compound, symmetry, method, field gradient Vzz (Zn) [×10²¹ V/m²], field gradient's asymmetry (Zn), quadrupole coupling size (Zn) [MHz], highest NQR line (Zn) [MHz], field gradient Vzz (Mn) [×10²¹ V/m²], field gradient's asymmetry (Mn)
ZnMnScS4, Imma, DFT-r2SCAN, -1.28, 0.24, 3.79, 1.12, 1.60, 0.19